Calculated properties

Formula; Symmetry; Theory; Result
calcium titanium oxide Ca₂Ti₃O₈; #12; r²SCAN; "cell volume 319.3 Å³; number of formula units Z 2"
SnSiO₄; #5; r²SCAN; "cell volume V 423.6 Å³; number of formula units Z 4"
intermetallic MgPtCuIn; #216; r²SCAN; "unit cell volume 259.7 Å³; number of formula units Z 4"
CaPbHf2O6; P4/mmm; PBE; "unit cell volume 141.8 Å³; number of atoms in the cell 10"